DFT results

With r²SCAN, we obtain for Sr₂Rh₃Sb₂ in C2/m a volume of the unit cell of 329.6 Å³ and a number of atoms in the cell of 14.
Calculations on NaNiSn in Pnma with OFR2 yield a unit-cell volume of 227.8 Å³, a number of atoms in the cell of 12 and a volume per atom of 18.98 Å³.
Calculations on Ba₂PmNbO₆ in I4/m with r²SCAN yield a unit cell volume of 314.0 Å³ and a number of atoms in the cell of 20.
With GGA-PBE, we obtain for Gd₃AlB in Pm3̄m a unit cell volume of 128.4 Å³ and a number of atoms in the cell of 5.
With r²SCAN, we obtain for Mg₂NbGa₄ in I4/mmm a unit cell volume (Z = 2) of 257.0 Å³.
With r²SCAN, we obtain for MgGaAlS₃Se in Cc a unit-cell volume (Z = 4) of 641.7 Å³.
Calculations on Nb5Rh in P63/mmc with GGA-PBE yield a unit cell volume of 217.0 Å³ and a number of formula units Z of 2.
With r²SCAN, we obtain for SrHfO₃ in P4/mbm a volume of the unit cell of 136.2 Å³ and a number of formula units Z of 2.
Calculations on LuGaN₂ in P4/mmm with GGA-PBEsol yield a cell volume (4 atoms) of 46.40 Å³.
With HSE06, we obtain for NaCuO in I4/mmm a cell volume V of 367.0 Å³ and a number of atoms in the cell of 24.
With PET-MAD-S 1.6 (machine-learned potential), we obtain for TaRuN2 in P-6 a cell volume of 132.0 Å³, a number of atoms in the cell of 12 and a volume per atom of 11.00 Å³.
Calculations on Ca4Sb2S in I4/mmm with GGA-PBEsol yield a cell volume V of 420.8 Å³ and a number of atoms in the cell of 14.
With r²SCAN, we obtain for SrCaO2 in I41/amd a cell volume of 248.2 Å³ and a number of formula units Z of 4.
Calculations on RbBrF in I4/mmm with LDA yield a conventional cell volume (12 atoms) of 294.8 Å³.
With GGA-PBEsol, we obtain for KNaNiF₄ in I4mm a unit cell volume of 193.7 Å³, a number of atoms in the cell of 14 and a volume per atom of 13.84 Å³.
With r²SCAN, we obtain for Ba2La2ZnW2O12 in R-3 a unit cell volume (hexagonal axes, 57 atoms) of 771.8 Å³.
With SevenNet-0 (machine-learned potential), we obtain for ZrO₂ in Pca2₁ a unit cell volume (Z = 4) of 141.4 Å³.
Calculations on GeSi₆C₇ in P6₃ with r²SCAN yield a unit-cell volume of 295.4 Å³ and a number of atoms in the cell of 28.
With HSE06, we obtain for TaNi₂Si₂ in I4/mmm a unit cell volume (10 atoms) of 126.0 Å³.
With HSE06, we obtain for CaCu₂Sn in P4/mmm a conventional cell volume (Z = 1) of 79.00 Å³ and a volume per atom of 19.75 Å³.
With LDA, we obtain for Hf₂N in P4₂/mnm a volume of the conventional unit cell (6 atoms) of 88.29 Å³.
Calculations on Y₈Bi₃SbS₆ in P6̄m2 with PET-OMat-S (machine-learned potential) yield a unit cell volume of 511.6 Å³, a number of formula units Z of 1 and a volume per atom of 28.42 Å³.
Calculations on KAuS₂ in Pmmm with LDA yield a cell volume V (4 atoms) of 96.47 Å³.
With MACE-MPA-0 (machine-learned potential), we obtain for CuHg₂InTeS₃ in P1 a unit cell volume (Z = 1) of 213.3 Å³.